We ran r2SCAN+rVV10 shifted to the HSE06 gap on PbC10N2H8Br2 [C2/m] and found that its static refractive index n(0) is 1.92, its optical dielectric constant is 3.68, its n(589 nm) is 1.99, its optical birefringence (λ → ∞) is 0.261, its birefringence value (Δn) at λ = 589 nm is 0.287 and its Abbe number is 16.
When H6Li4Rh [R-3c, no. 167] is calculated with DFT-r2SCAN, the H-site Vzz is 0.71 ×10²¹ V/m², the quadrupole asymmetry parameter for hydrogen is 0.11, the abs(CQ) for H is 0.049 MHz and the highest ν_NQR(H) is 0.038 MHz.
When Na4Ga3Ge3O12(BH4) [P-43n] (at 300 K) is calculated with DFT-r2SCAN, the cubic anharmonic force as a percentage of the harmonic force at classical thermal displacements is 17.
We ran r2SCAN + spin-orbit coupling on rubidium hexafluororuthenate(V) [R-3m, no. 166] and found that its MCA constant is -0.42 MJ/m³ and its magnetic anisotropy ΔE is -0.34 meV per magnetic atom.
We ran DFT-HSE06 on the (110) facet of AlGa3P4 [I-42m, no. 121] (terminated by GaAlP2 over Ga2P2, from the bulk band edges) and found that its conduction band minimum below the vacuum level is 3.56 eV.
When FeGaIrV [F-43m, no. 216] is calculated with DFT-r2SCAN, the density of states at the Fermi level with spin-orbit coupling is 0.38 per eV per atom.
When Fe3Mg3O16P4 [P1, no. 1] is calculated with r2SCAN+U and HSE06 (remark: signs depend on the cell's orientation), the piezoelectric stress constant (e11) is -0.01 C/m², the piezoelectric stress constant (e12) is 0.01 C/m², the piezoelectric stress constant (e13) is 0.03 C/m², the piezoelectric stress constant (e14) is 0.01 C/m², the piezoelectric stress constant (e15) is -0.01 C/m² and the piezoelectric stress constant (e16) is 0.00 C/m².
When C4Hf2NbSi [P3m1, no. 156] is calculated with DFT-r2SCAN, the density of electronic states g(E) within roughly 0.2 eV on either side of the Fermi level is 0.408 states/eV per atom.